Q: What does DFT (r2SCAN) give for BeHfO3 (R-3c)?
A: The cell volume V (hexagonal axes, 30 atoms) is 313.5 Å³.

Q: What does PET-MAD-S 1.6 (machine-learned potential) give for Ge2Bi2Te5 (Cm)?
A: The cell volume V (18 atoms) is 600.8 Å³.

Q: What does GFN1-xTB (tight binding) give for zinc-blende AlAs (F-43m)?
A: The cell volume V is 173.7 Å³ and the number of atoms in the cell is 8.

Task: estimate the r²SCAN+SOC result for Ca3Cu2Zn2P4 (P-3m1).
Answer: cell volume V 204.8 Å³, number of formula units Z 1 and volume per atom 18.62 Å³

Q: What does DFT (LDA) give for Ga5Al3PSb7 (Pmm2)?
A: The cell volume V is 435.6 Å³ and the number of atoms in the cell is 16.

Task: estimate the r²SCAN+rVV10 result for UO2At (Cmcm).
Answer: cell volume V (16 atoms) 378.9 Å³

Task: estimate the DFT-PBE result for WSnC2 (P3m1).
Answer: cell volume V (Z = 1) 59.35 Å³ and volume per atom 14.84 Å³

Q: What does MACE-MPA-0 (machine-learned potential) give for TaGa3 (I4/mmm)?
A: The cell volume V (Z = 2) is 125.5 Å³.

Q: What does DFT-PBEsol give for B2AsSb (R3m)?
A: The cell volume V (hexagonal axes) is 376.5 Å³ and the number of formula units Z is 6.

Task: estimate the DFT-PBEsol result for NiS (F-43m).
Answer: cell volume V (8 atoms) 122.5 Å³

Q: What does LAK give for rock salt SrS (Fm-3m)?
A: The cell volume V (8 atoms) is 224.8 Å³ and the volume per atom is 28.10 Å³.

Q: What does DFT (r2SCAN) give for Ag2WO4 (Pnnm)?
A: The cell volume V (Z = 8) is 758.2 Å³ and the volume per atom is 13.54 Å³.

Task: estimate the DFT (r2SCAN) result for MgSc5N6 (C2/m).
Answer: cell volume V 270.7 Å³ and number of atoms in the cell 24

Q: What does HSE06+D3(BJ) give for C7H3F2As (P21/m)?
A: The cell volume V is 348.7 Å³ and the number of atoms in the cell is 26.

Task: estimate the MACE-MPA-0 (machine-learned potential) result for Mg5CdPt4Au2 (I4/mmm).
Answer: cell volume V (24 atoms) 404.5 Å³ and volume per atom 16.86 Å³

Q: What does PET-OMat-S (machine-learned potential) give for NaAu3 (Fm-3m)?
A: The cell volume V is 301.5 Å³, the number of formula units Z is 4 and the volume per atom is 18.84 Å³.